Sr2MgAu4Ge3 (space group P-4m2) was studied in r²SCAN, where its volume-specific absorption cross-section σ_abs/V of a small sphere in H₂O (400–700 nm) equals 20 μm²/μm³ and its volume-specific absorption cross-section σ_abs/V of a small sphere in H₂O (700–1350 nm) equals 7.7 μm²/μm³.
Within r²SCAN, Ba2CuAg (space group Pmc21, #26) is found to have an ε″ (interband, 0.5 eV) of 55, an ε″ (interband, 0.75 eV) of 38, an ε″ (interband, 1 eV) of 32, an ε″ (interband, 1.25 eV) of 23, an ε″ (interband, 1.5 eV) of 18 and an ε″ (interband, 2 eV) of 11.